First-principles data

Compound; Symmetry; Theory; Result
SmRh2Si2; Fmmm; PBEsol; "unit cell volume 330.8 Å³; number of atoms in the cell 20"
ScGa3O6; Cm; GFN1-xTB (tight binding); "unit cell volume 215.3 Å³; number of formula units Z 2; volume per atom 10.76 Å³"
TlAmSe2; R-3m; r2SCAN+rVV10; "unit cell volume (hexagonal axes) 354.8 Å³; number of atoms in the cell 12"
CaLaPt; Cmcm; SevenNet-l3i5 (machine-learned potential); "unit cell volume (12 atoms) 372.7 Å³; volume per atom 31.06 Å³"
Ti3MoCo2; P-3m1; PBEsol; "unit cell volume 80.48 Å³; number of formula units Z 1"
Co3LiGa2; P4/mmm; PBEsol; unit cell volume (6 atoms) 66.37 Å³
CeAc2O4F2; P-3m1; r2SCAN+rVV10; unit cell volume (Z = 1) 144.5 Å³
ZrMoN2; P-6m2; PBE; "unit cell volume 44.16 Å³; number of formula units Z 1"
Ba2PdO3; Immm; LAK; "unit cell volume 219.0 Å³; number of formula units Z 2"
CsLiTeBr6; P312; LDA; "unit cell volume 318.8 Å³; number of atoms in the cell 9"
Na6AgF12; P-1; r²SCAN; unit cell volume (Z = 1) 256.1 Å³
YScSi; I4/mmm; r²SCAN; "unit cell volume 274.9 Å³; number of formula units Z 4"
BeW6O12; R-3; r²SCAN; "unit cell volume (hexagonal axes) 1391 Å³; number of formula units Z 6"
MnNiAl2; P4/mmm; r²SCAN; "unit cell volume 50.72 Å³; number of atoms in the cell 4"
WMo3; P2/m; LDA; "unit cell volume 60.72 Å³; number of formula units Z 1"
SrLa2Sn2; P4/mbm; r²SCAN; unit cell volume (10 atoms) 346.1 Å³